Computed values

Q: What does r2SCAN+rVV10 give for a random alloy of As2Te2.222Se0.778 in C2/m?
A: The alloy mixing energy E$_{mix}$ is 7.0 meV per atom, the mixing enthalpy interaction parameter is 0.061 eV per shared site, the D$_{calc}$ is 5.83 g cm⁻³ and the volume expansion relative to Vegard's rule is 1.0 %.

Q: What does r2SCAN+U give for Cs$_{2}$GaNpBr$_{6}$ in No. 12?
A: The electric field gradient (EFG) V$_{zz}$ at cesium nuclei is -2.23 ×10²¹ V/m², the η$_{Q}$(Cs) is 0.54, the magnitude of the Cs quadrupole coupling constant is 0.185 MHz, the Cs NQR frequency ν$_{NQR}$ (highest line) is 0.038 MHz, the electric field gradient (EFG) V$_{zz}$ at gallium nuclei is 0.39 ×10²¹ V/m² and the η$_{Q}$(Ga) is 0.52.

Q: What does r2SCAN give for FePdAs in P21/m (remark: metallic, and in good metals electrons carry most of the heat)?
A: The B/G is 3.95, the longitudinal elastic wave velocity (v$_{l}$) is 4.36 km/s, the shear sound velocity is 1.90 km/s, the average acoustic velocity is 2.14 km/s, the Debye temperature θ$_{D}$ is 261 K and the minimum lattice thermal conductivity is 0.76 W/(m K).

Q: What does r2SCAN give for Sc$_{4}$InN$_{3}$ in No. 194?
A: The lattice parameter along the a axis is 3.224 Å and the lattice parameter c is 25.21 Å.

Q: What does r2SCAN+SOC give for electron transport in β1-Cu$_{3}$Al (remark: The undoped crystal's own electrons and holes change the coefficient by 10 μV/K or more up to 10²¹ per cm³ at 300 K, up to 10²¹ at 600 K and up to 10²¹ at 900 K, and the second set's often at heavier doping and lower temperature too. Those values hang on the overlap, and on giving electrons and holes the same relaxation time. r2SCAN can close a real gap)?
A: The 600 K Seebeck coefficient when doped to 1e+18 carriers per cubic centimeter is 0 μV K⁻¹, the 600 K Seebeck coefficient when doped to 1e+19 carriers per cubic centimeter is 0 μV K⁻¹, the 600 K Seebeck coefficient when doped to 1e+20 carriers per cubic centimeter is 0 μV K⁻¹ and the 600 K Seebeck coefficient when doped to 1e+21 carriers per cubic centimeter is 0 μV K⁻¹.

Q: What does r2SCAN give for La8Ga2Si in C2/m?
A: The interband contribution to ε$_{2}$ at 3 eV is 12 and the interband contribution to ε$_{2}$ at 5 eV is 4.9.

Q: What does r2SCAN give for La4Mg3Zn in P4/mmm?
A: The elastic stiffness C11 is 50.6 GPa, the elastic stiffness C12 is 33.1 GPa, the elastic stiffness C13 is 30.4 GPa, the elastic stiffness C33 is 46.3 GPa, the elastic stiffness C44 is 36.3 GPa and the elastic stiffness C66 is 35.7 GPa.

Q: What does HSE06+SOC give for electron transport in Bi$_{2}$OS$_{2}$ in No. 36?
A: The 900 K Seebeck coefficient when doped to 1e+18 carriers per cubic centimeter is -540 μV K⁻¹, the 900 K Seebeck coefficient when doped to 1e+19 carriers per cubic centimeter is -345 μV K⁻¹, the 900 K Seebeck coefficient when doped to 1e+20 carriers per cubic centimeter is -178 μV K⁻¹ and the 900 K Seebeck coefficient when doped to 1e+21 carriers per cubic centimeter is -102 μV K⁻¹.